First-principles data

## NbO2 (I41/a), O vacancy, site 16f at 0.11 0.39 0.49, in the growth that favours it most
r2SCAN with HSE06 band edges results
remark: further charges may be stable
formation energy in the 0 charge state with the Fermi level at the valence band maximum: 2.17 eV
formation energy in the -2 charge state with the Fermi level at the valence band maximum: 5.24 eV

## C10H12O4 (P2_1/c)
HSE06 hybrid DFT results
theoretical bandgap energy: 7.0 eV

## In3Ti2 (P4/m)
MACE-MPA-0 (machine-learned potential) results
formation energy per atom: -0.1 eV per atom

## defect chalcopyrite zinc aluminum telluride, missing Te atom (VTe)
r2SCAN+rVV10 with HSE06 band edges results
remark: further charges may be stable
(0/+2) transition level above the valence band: 0.56 eV
(0/+2) transition level below the conduction band: 1.88 eV
(-2/0) transition level above the valence band: 1.67 eV
(-2/0) transition level below the conduction band: 0.78 eV